When rhombohedral K4Sc3UTe8 in R-3m, #166 is calculated with r2SCAN+rVV10, the cell volume V (hexagonal axes) is 1597 Å³, the number of atoms in the cell is 48 and the volume per atom is 33.27 Å³. When rhombohedral RbErSeS in R3m, #160 is calculated with r2SCAN+rVV10, the cell volume V (hexagonal axes, Z = 3) is 334.0 Å³. We ran DFT (LDA) on cubic ZnTe in F-43m, #216 and found that its cell volume V is 215.4 Å³, its number of atoms in the cell is 8 and its volume per atom is 26.93 Å³. We ran DFT (r2SCAN) on tetragonal RuPt in P4/mmm, #123 and found that its cell volume V (Z = 1) is 28.79 Å³. We ran r2SCAN+D3(BJ)-ATM on monoclinic AsPS3 in Pc, #7 and found that its cell volume V (20 atoms) is 468.3 Å³ and its volume per atom is 23.42 Å³. When cubic CsH in Pm-3m, #221 is calculated with r2SCAN+rVV10, the cell volume V is 53.44 Å³ and the number of formula units Z is 1. When cubic SnMg in Fm-3m, #225 is calculated with DFT (r2SCAN), the cell volume V is 208.8 Å³ and the number of atoms in the cell is 8. When trigonal BaCu2Te2 in P-3m1, #164 is calculated with SevenNet-l3i5 (machine-learned potential), the cell volume V (Z = 1) is 140.4 Å³ and the volume per atom is 28.08 Å³. We ran DFT (LDA) on orthorhombic ordered GeS0.5Se0.5 in Pmc21, #26 and found that its cell volume V (8 atoms) is 162.6 Å³ and its volume per atom is 20.33 Å³. When orthorhombic TlVO3 in Pma2, #28 is calculated with DFT (r2SCAN), the cell volume V (10 atoms) is 169.0 Å³. We ran DFT (r2SCAN) on PbAg4Sb2 in R-3m and found that its cell volume V (hexagonal axes, Z = 3) is 485.2 Å³. We ran DFT (PBEsol) on monoclinic ordered Zr0.5Ti0.5Ge0.75Si1.25 in C2, #5 and found that its cell volume V is 375.9 Å³ and its number of atoms in the cell is 24. We ran DFT (r2SCAN) on monoclinic KLiMg3O4 in Cm, #8 and found that its cell volume V is 221.2 Å³ and its number of atoms in the cell is 18. When Li3Sc3Pd2PtSi3 in Imm2 is calculated with GAM, the cell volume V (Z = 2) is 347.1 Å³ and the volume per atom is 14.46 Å³. When YRhPtPd in Pmmm is calculated with MACE-MPA-0 (machine-learned potential), the cell volume V (Z = 1) is 70.24 Å³. We ran DFT (PBE) on orthorhombic Sn2CGe in Pmm2, #25 and found that its cell volume V (4 atoms) is 90.62 Å³ and its volume per atom is 22.66 Å³. We ran PET-OMAD-S (machine-learned potential) on orthorhombic ordered WSi1.5Ge0.5 in Amm2, #38 and found that its cell volume V (12 atoms) is 165.1 Å³. When Na2V3O6 in Cm is calculated with DFT (r2SCAN), the cell volume V is 246.8 Å³ and the number of formula units Z is 2. When hexagonal LuLi4Ag in P6/mmm, #191 is calculated with SOGGA, the cell volume V is 111.4 Å³, the number of formula units Z is 1 and the volume per atom is 18.56 Å³. We ran MS2 on zinc-blende GaSb and found that its cell volume V (8 atoms) is 230.4 Å³. We ran MS-PBEl on TaNi3AlGa in P4mm and found that its cell volume V (Z = 1) is 75.30 Å³. We ran r2SCAN+SOC on monoclinic Pd2Au2Ag3 in C2/m, #12 and found that its cell volume V is 231.2 Å³, its number of atoms in the cell is 14 and its volume per atom is 16.52 Å³. When monoclinic Bi2IrSe4Cl in C2/m, #12 is calculated with optB86b-vdW, the cell volume V is 382.1 Å³ and the number of atoms in the cell is 16. We ran DFT (r2SCAN) on BaIrGe3 in I4mm and found that its cell volume V (Z = 2) is 213.2 Å³.